DFT results

| formula | space group | case | method | result |
|---|---|---|---|---|
| Cu7Al | Fm-3m, #225 | neutral Al-on-Cu antisite (next to 2 Al and 10 Cu), 32-atom host supercell | DFT-r2SCAN | density of states within about 0.4 eV of the Fermi energy 0.284 states/eV per atom |
| A15 V3Pt | - | Mo-on-vanadium substitution, substituted fraction x = 1/24 | DFT-PBEsol | density of states within about 0.4 eV of the Fermi energy 1.227 states/eV per atom |
| Fe3Te4 | R-3, #148 | P-on-Te substitution (3-fold site), substituted fraction x = 1/16 | GAM | density of states within about 0.4 eV of the Fermi energy 0.818 states/eV per atom; spin polarization near the Fermi level -22.68 %; total magnetic moment per cell 28.69 μ_B; max. atomic spin moment m_s 2.661 μ_B |
| Ti5Ga2Sn | Fmmm, #69 | - | DFT (LDA) | density of states within about 0.4 eV of the Fermi energy 1.283 states/eV per atom |
| Mg2YPd3 | P4/mmm, #123 | - | DFT-r2SCAN | density of states within about 0.4 eV of the Fermi energy 0.407 states/eV per atom |
| Sc2Ag2Cu2InGa | P-4m2, #115 | 3/3 superlattice | DFT-PBEsol | density of states within about 0.4 eV of the Fermi energy 0.371 states/eV per atom |
| BaCaCoWO6 | F-43m, #216 | - | DFT (LDA) | density of states within about 0.4 eV of the Fermi energy 0.341 states/eV per atom; spin polarization near the Fermi level -80.13 %; max. atomic spin moment m_s 2.580 μ_B |
| Sc3Pd2NiSn3 | P31m, #157 | In-on-Sn substitution, substituted fraction x = 1/9 | OFR2 | density of states within about 0.4 eV of the Fermi energy 0.362 states/eV per atom |